## NbFe₆Ge₆ (space group No. 191)
r²SCAN results
volume-normalised absorption cross-section of a small spherical particle in water over 400–700 nm: 10 μm²/μm³
volume-normalised absorption cross-section of a small spherical particle in water over 700–1350 nm: 4.1 μm²/μm³

## CoNi₃Si₄ (space group No. 6)
r²SCAN results
net spin moment: 0.00 Bohr magnetons per atom

## MnAuF₆ (space group No. 148)
MACE-MPA-0 (machine-learned potential) results
remark: doubtful: it relaxed to a cell whose proportions differ from the given one's by over 8%
lowest optical phonon frequency at Γ (imaginary shown as negative): -258.4 cm^-1

## Na₂TlGaPo₄ (space group No. 82)
HSE06+D3 results
volume per atom: 35.7 Å^3/atom

## Ti₃Fe₅ (space group No. 123)
r²SCAN results
interband contribution to ε_2 at 0.5 eV: 54
interband contribution to ε_2 at 0.75 eV: 47
interband contribution to ε_2 at 1 eV: 29
interband contribution to ε_2 at 1.25 eV: 26
interband contribution to ε_2 at 1.5 eV: 23
interband contribution to ε_2 at 2 eV: 18

## RbMnSeCl6 (space group P1)
r2SCAN+U+rVV10 results
V_zz at the Rb nucleus: 2.16 ×10²¹ V/m²
electric field gradient asymmetry η at the rubidium nucleus: 0.77
absolute value of the nuclear quadrupole coupling constant of rubidium: 6.97 MHz
highest ν_NQR(Rb): 3.81 MHz
V_zz at the Mn nucleus: 2.01 ×10²¹ V/m²
electric field gradient asymmetry η at the manganese nucleus: 0.39

## BaCN2 (space group R-3c), electrons
HSE06 + spin-orbit coupling results
peak τ-scaled power factor σS²/τ at 300 K: 3.8 ×10¹⁰ W/(m K² s)
peak τ-scaled power factor σS²/τ at 600 K: 9.7 ×10¹⁰ W/(m K² s)
peak τ-scaled power factor σS²/τ at 900 K: 15 ×10¹⁰ W/(m K² s)

## BePo (space group P63mc)
r2SCAN+rVV10 results
m_e* (∥ ab): 0.40 m0
electron effective mass along c: 0.26 m0

## KAgH₂ (space group No. 122)
r²SCAN results
volume per atom: 15.9 Å^3/atom

## SrPuO₃ (strontium plutonate) (space group No. 62)
r2SCAN shifted to the HSE06 gap results
computed onset–gap separation (E_onset − E_gap): 0.24 eV
optical absorption edge at 10 μm⁻¹ (direct transitions only): 3.15 eV
absorption coefficient at 589 nm from direct transitions: 0.00 per μm
ideal PCE at 0.5 μm absorber thickness (direct transitions only): 6.5 %

## Bi₂InTe₄ (space group No. 166)
r2SCAN+rVV10 results
monolayer strain on release from the crystal: -0.6 %
bulk interlayer spacing: 14.12 Å
closest interlayer contact distance: 3.85 Å

## Ca₂Au₃Ga₂ (space group No. 12)
r²SCAN results
DOS(E_F) (with SOC): 0.45 per eV per atom